First-principles data

lanthanum calcium borate (CaLa2B10O19) (#5), temperature: 600 K; r²SCAN; median mean free path (MFP) of heat-conducting phonons 16 nm; median v_g (heat carriers) 3.3 km s⁻¹; median phonon lifetime (heat-carrying modes) 4.1 ps
Mn2O8V3 (#12), temperature: 600 K; r2SCAN+U; median mean free path (MFP) of heat-conducting phonons 12 nm; median v_g (heat carriers) 3.9 km s⁻¹; median phonon lifetime (heat-carrying modes) 2.7 ps
dilanthanum triselenide (La2Se3) (#11), temperature: 300 K; r2SCAN+rVV10; median mean free path (MFP) of heat-conducting phonons 17 nm; median v_g (heat carriers) 1.9 km s⁻¹; median phonon lifetime (heat-carrying modes) 9.5 ps
Ba2Bi2Mg (#36), temperature: 600 K; r2SCAN+rVV10; median mean free path (MFP) of heat-conducting phonons 12 nm; median v_g (heat carriers) 1.3 km s⁻¹; median phonon lifetime (heat-carrying modes) 8.8 ps
InLa2O6Sc (#14), temperature: 300 K; r²SCAN; median mean free path (MFP) of heat-conducting phonons 58 nm; median v_g (heat carriers) 3.0 km s⁻¹; median phonon lifetime (heat-carrying modes) 14 ps
ordered GeSe0.5S0.5 (#26), temperature: 300 K; r2SCAN+rVV10; median mean free path (MFP) of heat-conducting phonons 28 nm; median v_g (heat carriers) 1.9 km s⁻¹; median phonon lifetime (heat-carrying modes) 14 ps
B3Ni4 (#62), temperature: 300 K; r²SCAN; median mean free path (MFP) of heat-conducting phonons 34 nm; median v_g (heat carriers) 3.5 km s⁻¹; median phonon lifetime (heat-carrying modes) 8.9 ps
Ba3Sr2Si2N6 (C2/c), at 600 K; r²SCAN; median mean free path (MFP) of heat-conducting phonons 6.8 nm; median v_g (heat carriers) 2.0 km s⁻¹; median phonon lifetime (heat-carrying modes) 3.8 ps
potassium cuprate(III) (KCuO2) (#63), temperature: 300 K; r²SCAN; median mean free path (MFP) of heat-conducting phonons 8.1 nm; median v_g (heat carriers) 3.5 km s⁻¹; median phonon lifetime (heat-carrying modes) 1.9 ps
Co2O8Te3 (#15), temperature: 300 K; r2SCAN+U; median mean free path (MFP) of heat-conducting phonons 25 nm; median v_g (heat carriers) 2.1 km s⁻¹; median phonon lifetime (heat-carrying modes) 11 ps
SbO2F (C2/c), at 600 K; r²SCAN; median mean free path (MFP) of heat-conducting phonons 21 nm; median v_g (heat carriers) 4.2 km s⁻¹; median phonon lifetime (heat-carrying modes) 4.9 ps
F8SbY (#11), temperature: 300 K; r²SCAN; median mean free path (MFP) of heat-conducting phonons 8.8 nm; median v_g (heat carriers) 2.1 km s⁻¹; median phonon lifetime (heat-carrying modes) 4.0 ps
As2MnO4 (#135), temperature: 300 K; r2SCAN+U; median mean free path (MFP) of heat-conducting phonons 29 nm; median v_g (heat carriers) 2.4 km s⁻¹; median phonon lifetime (heat-carrying modes) 9.6 ps
BiBrCdS2 (#12), temperature: 300 K; r²SCAN; median mean free path (MFP) of heat-conducting phonons 8.3 nm; median v_g (heat carriers) 1.5 km s⁻¹; median phonon lifetime (heat-carrying modes) 6.4 ps
Bi2OSe2 (P4/nmm), at 300 K; r2SCAN+rVV10; median mean free path (MFP) of heat-conducting phonons 5.3 nm; median v_g (heat carriers) 1.7 km s⁻¹; median phonon lifetime (heat-carrying modes) 3.4 ps
CaO6W2 (#12), temperature: 600 K; r2SCAN+U; median mean free path (MFP) of heat-conducting phonons 10 nm; median v_g (heat carriers) 2.5 km s⁻¹; median phonon lifetime (heat-carrying modes) 4.3 ps
O8Pd4Sr (#166), temperature: 300 K; r²SCAN; median mean free path (MFP) of heat-conducting phonons 25 nm; median v_g (heat carriers) 2.7 km s⁻¹; median phonon lifetime (heat-carrying modes) 9.1 ps
La7Mo7O30 (#148), temperature: 600 K; r2SCAN+U; median mean free path (MFP) of heat-conducting phonons 11 nm; median v_g (heat carriers) 2.4 km s⁻¹; median phonon lifetime (heat-carrying modes) 3.9 ps
LiPSr (#194), temperature: 300 K; r²SCAN; median mean free path (MFP) of heat-conducting phonons 20 nm; median v_g (heat carriers) 3.1 km s⁻¹; median phonon lifetime (heat-carrying modes) 6.0 ps
α-strontium metasilicate (#15), temperature: 300 K; r²SCAN; median mean free path (MFP) of heat-conducting phonons 29 nm; median v_g (heat carriers) 3.1 km s⁻¹; median phonon lifetime (heat-carrying modes) 7.2 ps
trirutile Cr2O6W, temperature: 300 K; r2SCAN+U; median mean free path (MFP) of heat-conducting phonons 160 nm; median v_g (heat carriers) 3.8 km s⁻¹; median phonon lifetime (heat-carrying modes) 32 ps
LiNbO2 (R3m), at 300 K; r²SCAN; median mean free path (MFP) of heat-conducting phonons 29 nm; median v_g (heat carriers) 5.1 km s⁻¹; median phonon lifetime (heat-carrying modes) 5.2 ps
Sc2Te4V (#8), temperature: 600 K; r2SCAN+rVV10; median mean free path (MFP) of heat-conducting phonons 22 nm; median v_g (heat carriers) 2.0 km s⁻¹; median phonon lifetime (heat-carrying modes) 11 ps
ordered In0.25Ga0.75Se (#186), temperature: 300 K; r2SCAN+rVV10; median mean free path (MFP) of heat-conducting phonons 78 nm; median v_g (heat carriers) 1.8 km s⁻¹; median phonon lifetime (heat-carrying modes) 37 ps